FeC4O4 in No. 72
functional: HSE06+BSE
optical gap (lowest bright exciton): 1.853 eV

PtKO6I in No. 149
functional: HSE06+BSE
optical gap (lowest bright exciton): 3.241 eV